{"formula": "Rb2CrI5", "sg": "Cm", "xc": "r2SCAN+U+rVV10", "energy above hull [meV/atom]": 65, "density [g/cm³]": 4.10, "formation energy with spin-orbit coupling [eV/atom]": -1.062}